{"formula": "Ga2 V1 Zr2", "sg": "P4/mbm, No. 127", "xc": "r2SCAN meta-GGA", "mean Zr Bader volume [Å^3]": 16.0, "mean V Bader volume [Å^3]": 17.1, "mean Ga Bader volume [Å^3]": 21.6}
{"formula": "Ca3 Mg1 N6 Pa2", "sg": "C2/m, No. 12", "xc": "r2SCAN meta-GGA", "mean Ca Bader volume [Å^3]": 12.2, "mean Mg Bader volume [Å^3]": 5.6, "mean Pa Bader volume [Å^3]": 16.6, "mean N Bader volume [Å^3]": 16.8}